Calculated properties

Ag1 Cu1 Ga2 O4 (10-10) surface in P-6m2, #187, AgO₂ termination above 2 Ga, from the bulk band edges by r2SCAN → surface electron affinity 4.4 eV
tetragonal BaO₂ (110) surface, BaO₂ termination above BaO₂, from the bulk band edges by HSE06 → surface ionization energy 4.3 eV
Pt2 Si3 in P6₃/mmc, #194 by r2SCAN → plasma frequency 6.00 eV, rms Fermi velocity 9.49 ×10⁵ m/s, resistivity times mean free path 13.5 ×10⁻¹⁶ Ω m², lowest plasma frequency 4.81 eV, highest plasma frequency 6.52 eV, resistivity times mean free path along best axis 11.5 ×10⁻¹⁶ Ω m²
C1 Nb2 in Pbcn, #60 by r2SCAN → shear modulus 118 GPa, Young's modulus 306 GPa, Poisson ratio 0.29, density 7.80 g/cm³, hydrostatic bulk modulus 248 GPa, universal anisotropy index 0.08; vs expt.: C1 Nb2 (hexagonal): density 7.8 g/cm³ (298 K)
Ag2 O7 Se2 in P-1, #2 by r2SCAN → mean electron mass 0.43 m_e
F6 Ge1 Zn2 in P-31m, #162 by r2SCAN → electron density of states mass 0.65 m_e, effective density of conduction states at 300 K 1.3e+19 per cm³, distance to the next conduction band 2.02 eV, hole mass 1.2 m_e, hole density of states mass 1.9 m_e, effective density of valence states at 300 K 6.4e+19 per cm³
Al1 Fe1 Ir2 in Fm-3m, #225 by r2SCAN → density 14.3 g/cm³
Br5 Cs1 Hg1 Pb1 in C2/c, #15 by r2SCAN+rVV10 → electrons per atom (filled shells, Cs 5p) 6.0, band centre from the valence band top (filled shells, Cs 5p) -7.01 eV, electrons per atom (filled shells, Pb 6s) 2.0, band centre from the valence band top (filled shells, Pb 6s) -6.46 eV, electrons per atom (filled shells, Pb 6p) 1.4, electrons per atom (filled shells, Hg 5d) 10
C₂₀H₁₆Br₂ in P-1, #2 by r2SCAN+rVV10 → mean Bader basin volume (C) 10.6 Å³, mean Bader basin volume (H) 6.4 Å³, mean Bader basin volume (Br) 34.9 Å³
C₈H₁₂FN₇O₃ in P-1, #2 by r2SCAN+rVV10 → electron density of states mass 8.1 m_e, effective density of conduction states at 300 K 5.7e+20 per cm³, distance to the next conduction band 0.00 eV, hole mass 14 m_e, hole density of states mass 11 m_e, effective density of valence states at 300 K 9e+20 per cm³
Mn1 O6 Sc2 Ti1 in R3, #146 by r2SCAN+U → elastic constant (C15) 3.4 GPa
Ce1 Rb1 Te2 in R-3m, #166 by r2SCAN+rVV10 → nearest neighbours (Ce–Te) 3.21 Å, nearest neighbours (Rb–Te) 3.65 Å
antiperovskite Mn₃GaC, double counting: fixed, bands: r2scan, kelvin: 600 by r2SCAN+DMFT at 600 K with a fixed double counting → magnetic ions' share of the states at the poorer edge of the gap by DMFT, taken as 0 if there is no gap or a wide band sets it 0.00 %
CsCo2As2 in I4/mmm by r2SCAN → unscreened plasma energy of free electrons 3.01 eV, least unscreened plasma energy over polarisations 1.17 eV, lowest plasmon 13.41 eV, plasmonic quality −ε1/ε2 at 633 nm 0.08, sunlight absorbed by an opaque piece 59 %, daylight through a 10 nm film 41 %
Mo1 Ta2 in Cmcm, #63 by r2SCAN → reflectance (450 nm) 51 %, reflectance (550 nm) 54 %, reflectance (633 nm) 56 %, reflectance (650 nm) 56 %
Hg2GeSiAs4 in I-4 by G0W0 from HSE06 with spin-orbit coupling → inversion energy by G0W0 (negative if inverted) -0.01 eV, margin of the class by G0W0 0.01 eV